r2SCAN predicts that Cs₄SnO₄ (P2₁/c) has a net magnetization of 0.00 Bohr magnetons per atom. PBEsol gives IrRh2Co3Ni2 (C2/m) a net magnetization of 0.85 Bohr magnetons per atom. r2SCAN predicts that TiCd5 (Cmmm) has a net magnetization of 0.00 Bohr magnetons per atom. r²SCAN+U gives CdMnSnO₄ (P4₁22) a net magnetization of 0.00 Bohr magnetons per atom. r²SCANh predicts that Sm4Si2O7Se3 (I41/amd) (remark: 4f moments left out) has a net magnetization of 0.00 Bohr magnetons per atom. r2SCAN gives USbAs (P4/nmm) a net magnetization of 0.00 Bohr magnetons per atom. r2SCAN predicts that MgCd₃O₄ (R-3m) has a net magnetization of 0.00 Bohr magnetons per atom. r²SCAN+U gives La₂MnFeO₆ (C2/m) a net magnetization of 0.00 Bohr magnetons per atom. r2SCAN predicts that Ag₂ZnSiTe₄ (I-4) has a net magnetization of 0.00 Bohr magnetons per atom. r²SCAN+rVV10 predicts that Cs₂Y₂NpSe₆ (C2/m) has a net magnetization of 0.00 Bohr magnetons per atom. r2SCAN gives Ba2AgF6 (Cmce) a net magnetization of 0.11 Bohr magnetons per atom. optPBE-vdW gives MnPb₂ (I4/mcm) (remark: not the ground state) a net magnetization of 1.01 Bohr magnetons per atom.